DFT results

crystal	symmetry	system	method	result
Eu₂Cl₅	C2/c	-	r2SCAN+U	mean spins with what they induce (Eu) 6.49 μB
Ca₃Ga₂N₄	C2/c	free carriers (electrons)	r2SCAN + spin-orbit coupling	Seebeck coefficient at 300 K (doping 1e+18 per cm³) -330 μV/K; Seebeck coefficient at 300 K (doping 1e+19 per cm³) -149 μV/K; Seebeck coefficient at 300 K (doping 1e+20 per cm³) -43 μV/K